{"formula": "SrCaW2O8", "sg": "I-4, tetragonal", "xc": "r2SCAN", "net moment [μB/formula unit]": 0.00}
{"formula": "Li2Ag5Cd5", "sg": "C2/m, monoclinic", "xc": "r2SCAN+rVV10", "net magnetic moment [μB/formula unit]": 0.00}